r2SCAN+D3(BJ) predicts that TiZrTe₄Br₄ in C2, monoclinic (remark: without LO-TO splitting) has a top zone-centre optical mode of 256 cm⁻¹.
DFT-PBEsol gives Al₂IrW₃Ta₂ in P4mm, tetragonal (remark: without LO-TO splitting) a top zone-centre optical mode of 348 cm⁻¹.
HSE03 predicts that half-Heusler BiMgCu (P = 3 GPa) (remark: without LO-TO splitting) has a top zone-centre optical mode of 201 cm⁻¹.
DFT-r2SCAN gives alpha-ditantalum carbide (+1.2% shear deformation between [112̄0] and [11̄00]) (remark: without LO-TO splitting) a top zone-centre optical mode of 663 cm⁻¹.
DFT-PBEsol predicts that Zn₂Pb₂BeTe₅ in R3m, rhombohedral (remark: without LO-TO splitting) has a top zone-centre optical mode of 423 cm⁻¹.
DFT-r2SCAN predicts that BaPdHgGa in R3m (remark: without LO-TO splitting) has a top zone-centre optical mode of 164 cm⁻¹.
PET-OMat-S+D3(BJ) (machine-learned potential) gives AlInCd₃S₆ in R3m, rhombohedral (at the lattice parameters of Zn₃InAlS₆) (remark: without LO-TO splitting) a top zone-centre optical mode of 439 cm⁻¹.
DFT-HSE06 gives Cu₄V₃ in P6/mmm, hexagonal (remark: without LO-TO splitting) a top zone-centre optical mode of 297 cm⁻¹.
DFT-PBEsol predicts that hexagonal SnTi₃ (remark: without LO-TO splitting) has a top zone-centre optical mode of 270 cm⁻¹.
DFT-r2SCAN gives Ca₂O₂Cl₃ in C2/m, monoclinic (-2% uniaxial strain parallel to [100]) (remark: without LO-TO splitting) a top zone-centre optical mode of 1157 cm⁻¹.
SevenNet-0 (machine-learned potential) predicts that MoGeO2 in R-3m (-1% uniaxial strain along [11-20]) (remark: without LO-TO splitting) has a top zone-centre optical mode of 585 cm⁻¹.
DFT-r2SCAN gives BaCaZr2O6 in Imm2 (remark: has imaginary modes; without LO-TO splitting) a top zone-centre optical mode of 783 cm⁻¹.
PET-OMat-S (machine-learned potential) gives Ti₂YN₃ in P3̄m1, trigonal (at the lattice parameters of YHf₂N₃) (remark: without LO-TO splitting) a top zone-centre optical mode of 454 cm⁻¹.
DFT-PBEsol predicts that MgAuZn2 in I-4m2 (remark: without LO-TO splitting) has a top zone-centre optical mode of 265 cm⁻¹.
DFT-PBEsol gives LaIrH6 in R-3m (remark: without LO-TO splitting) a top zone-centre optical mode of 2081 cm⁻¹.
DFT-r2SCAN gives L12 Pd₃Ti in Pm3̄m, cubic (under biaxial strain of -2.4% in the (111) plane) (remark: without LO-TO splitting) a top zone-centre optical mode of 251 cm⁻¹.
PET-OMat-S+D3(BJ) (machine-learned potential) gives Hg2Te2Se3S in Cm (remark: without LO-TO splitting) a top zone-centre optical mode of 279 cm⁻¹.
rVV10 gives C₂H₅F₆N₂As in P2₁/c, monoclinic (remark: without LO-TO splitting) a top zone-centre optical mode of 3310 cm⁻¹.
r2SCAN+U gives V₄MnO₁₂ in C2, monoclinic (remark: without LO-TO splitting) a top zone-centre optical mode of 1055 cm⁻¹.
r2SCAN+rVV10 predicts that CsSbS₂ in P2₁/c, monoclinic (remark: without LO-TO splitting) has a top zone-centre optical mode of 373 cm⁻¹.
DFT-r2SCAN gives TaY₃O₇ in P1̄, triclinic (remark: without LO-TO splitting) a top zone-centre optical mode of 903 cm⁻¹.
HSEsol predicts that ZnMg₅S₂Te₄ in P3m1, trigonal (remark: without LO-TO splitting) has a top zone-centre optical mode of 379 cm⁻¹.
DFT-r2SCAN gives V₂La₃N₆ in I4/mmm, tetragonal (remark: without LO-TO splitting) a top zone-centre optical mode of 742 cm⁻¹.
DFT-r2SCAN predicts that Pb₃Zn₃WO₁₄P₂ in P321, trigonal (remark: without LO-TO splitting) has a top zone-centre optical mode of 1068 cm⁻¹.